Calculated properties

- film of CrTi on a-ZrO$_{2}$: r2SCAN with HSE06 band edges (remark: a learned potential made the glass; doubtful) hole Schottky barrier 4.13 eV
- film of largely disordered NbPb on a-ZrO$_{2}$, interfacial oxygen 4.5 nm⁻²: r2SCAN with HSE06 band edges (remark: a learned potential made the glass; doubtful) hole Schottky barrier 3.812 eV
- film of crystalline Nb$_{3}$TiC$_{4}$ on a-Al$_{2}$O$_{3}$, interfacial oxygen 4.5 nm⁻²: r2SCAN with HSE06 band edges (remark: a learned potential made the glass; doubtful) hole Schottky barrier 4.248 eV
- film of crystalline MoNbN$_{2}$ on a-ZrO$_{2}$, interfacial oxygen 4.5 nm⁻²: r2SCAN with HSE06 band edges (remark: a learned potential made the glass; doubtful) hole Schottky barrier 3.127 eV
- Sn3Re on amorphous ZrO2: r2SCAN with HSE06 band edges (remark: a learned potential made the glass; doubtful) hole Schottky barrier 3.614 eV
- film of GaIn on a-Al$_{2}$O$_{3}$: r2SCAN with HSE06 band edges (remark: a learned potential made the glass; doubtful) hole Schottky barrier 4.41 eV
- amorphous Zr0.7Lu0.3O1.85 on GaN: r2SCAN with hybrid band edges (remark: a learned potential made the glass) valence-edge offset (barrier for holes) 1.062 eV